- FeO2 (space group I-42d): DFT (r2SCAN) calculated band gap 0.00 eV
- ZrSnSe4 (space group Imm2): HSE12s calculated band gap 0.85 eV
- Na4CaU3N8 (space group R-3m): hybrid DFT (HSE06) calculated band gap 2.49 eV
- CsAuMnTe2 (space group Cmme): r2SCANh (remark: not the ground state) calculated band gap 2.19 eV
- chalcostibite copper antimony disulphide (space group Pnma): HSE06+D3(BJ) calculated band gap 1.70 eV; vs experiment: band gap = 1.5 eV (approximate)
- Pt8Cd (space group I4/mmm): DFT (r2SCAN) calculated band gap 0.00 eV
- Pt7Ag5 (space group C2/m): hybrid DFT (HSE06) calculated band gap 0.00 eV
- GePtS2Se2 (space group Imm2), with the lattice vectors of SnPtS2Se2: evGW@r2SCAN calculated band gap 1.26 eV